Calculated properties

Formula  Space group  Method  Result
Hg3Te5Zn2  Imm2, orthorhombic  MACE-MPA-0 (machine-learned potential)  volume of the conventional unit cell 679.0 Å³; number of atoms in the cell 20
ScZr3Ni8  R3m  r²SCAN  volume of the conventional unit cell (hexagonal axes, Z = 3) 492.1 Å³
zircon-type lutetium vanadate  -  PBE  volume of the conventional unit cell 314.6 Å³; number of formula units Z 4
Hf2NbB6  P6/mmm  HSE06  volume of the conventional unit cell 85.78 Å³; number of formula units Z 1; volume per atom 9.531 Å³